{"compound": "hcp Mg", "space_group": "P63/mmc", "method": "PBE+D3(BJ)", "unit cell volume [Å³]": 43.36, "number of atoms in the cell": 2}